Computed values

SCAN gives LuSH (P6̄m2) a unit cell volume of 41.36 Å³ and a number of atoms in the cell of 3.
GGA-PBEsol predicts that RuGa2 (Fddd) has a unit cell volume of 335.0 Å³ and a number of formula units Z of 8.
MACE-MPA-0+D3(BJ) (machine-learned potential) predicts that silica (I4₁/amd) has a conventional cell volume (Z = 4) of 105.3 Å³ and a volume per atom of 8.773 Å³.
GGA-PBE predicts that Pd₃PtSiGe₃ (Imm2) has a volume of the unit cell of 252.9 Å³, a number of atoms in the cell of 16 and a volume per atom of 15.81 Å³.
MACE-MPA-0 (machine-learned potential) predicts that Ba₃TaS₆ (C2/m) has a unit cell volume (20 atoms) of 609.8 Å³ and a volume per atom of 30.49 Å³.
GGA-PBEsol gives SnGe₃ (I4̄2d) a cell volume of 409.1 Å³ and a number of formula units Z of 4.
PET-MAD-S 1.6 (machine-learned potential) predicts that NaCl-type gallium arsenide has a cell volume of 151.0 Å³ and a number of atoms in the cell of 8.
GGA-PBEsol gives Ga₂AlBN₄ (Cm) a conventional cell volume of 155.1 Å³ and a number of formula units Z of 2.
r²SCAN predicts that Sc2O3 (Pbca) has a volume of the unit cell of 458.9 Å³ and a number of formula units Z of 8.
GGA-PBEsol gives Sc2GaPAs2 (P-6m2) a unit cell volume of 147.7 Å³ and a number of atoms in the cell of 6.
GGA-PBE gives chalcopyrite copper aluminum diselenide a unit cell volume (Z = 4) of 355.8 Å³.
r2SCAN+SOC predicts that CaNiSi3 (I4mm) has a unit cell volume (10 atoms) of 159.2 Å³.
GGA-PBE gives K₂Pt₂Sn (Immm) a volume of the conventional unit cell of 276.5 Å³ and a number of formula units Z of 2.
r2SCAN+rVV10 predicts that ScTeI₇ (P3m1) has a conventional cell volume of 446.7 Å³ and a number of formula units Z of 1.
PET-OMAD-S (machine-learned potential) gives Nb₅Al₂C₃ (R3̄m) a unit cell volume (hexagonal axes, 30 atoms) of 411.2 Å³ and a volume per atom of 13.71 Å³.
SevenNet-l3i5 (machine-learned potential) predicts that GaLu₃O₆ (R3) has a unit cell volume (hexagonal axes, 30 atoms) of 379.9 Å³.
PBE+D3(BJ) predicts that BeZnSe₂ (P3m1) has a conventional cell volume of 78.55 Å³ and a number of atoms in the cell of 4.
MACE-MPA-0+D3(BJ) (machine-learned potential) gives beta-cadmium indium selenide (I4̄) a unit cell volume (Z = 2) of 402.3 Å³ and a volume per atom of 28.74 Å³.
PET-OMat-S (machine-learned potential) gives La₃Ac (Pm3̄m) a conventional cell volume (4 atoms) of 155.5 Å³ and a volume per atom of 38.87 Å³.
r2SCAN+rVV10 predicts that CaTbAlTe4 (Pnma) has a cell volume (Z = 4) of 974.7 Å³.
GGA-PBE gives BaTiO3 (P41) a unit cell volume (Z = 4) of 267.6 Å³.
PET-OMat-S (machine-learned potential) predicts that HgZnS2 (P3m1) has a unit cell volume of 93.68 Å³ and a number of formula units Z of 1.
r2SCAN+rVV10 gives Zn2Be4V3N9 (P1) a conventional cell volume of 170.6 Å³, a number of atoms in the cell of 18 and a volume per atom of 9.480 Å³.
PET-MAD-S 1.6 (machine-learned potential) predicts that RhCu (Cmmm) has a cell volume (Z = 2) of 51.83 Å³.
r2SCAN+rVV10 predicts that Rb₃Sc₃PaS₈ (R3̄m) has a volume of the conventional unit cell (hexagonal axes) of 1181 Å³ and a number of atoms in the cell of 45.
r²SCAN gives CsGaO₂ (Cmc2₁) a unit cell volume (128 atoms) of 2744 Å³ and a volume per atom of 21.44 Å³.
r²SCAN predicts that Ca₃Ag₄Sn₇ (C2/m) has a unit cell volume of 697.5 Å³, a number of formula units Z of 2 and a volume per atom of 24.91 Å³.
MACE-MPA-0 (machine-learned potential) predicts that MgCd₂Te₃ (Cc) has a unit-cell volume of 865.9 Å³ and a number of formula units Z of 4.
HSEsol predicts that Pd₄NiAuIn₆ (I4/mmm) has a unit cell volume (Z = 2) of 406.6 Å³.
r2SCAN+SOC gives Y5LiS8 (I-4) a cell volume V of 574.4 Å³ and a number of formula units Z of 2.
r2SCAN+rVV10 gives CsSnBi (P3m1) a unit cell volume of 127.4 Å³ and a number of atoms in the cell of 3.
PET-OMAD-S (machine-learned potential) gives Ca2MgCd3Sb4 (Cm) a volume of the conventional unit cell of 555.0 Å³, a number of formula units Z of 2 and a volume per atom of 27.75 Å³.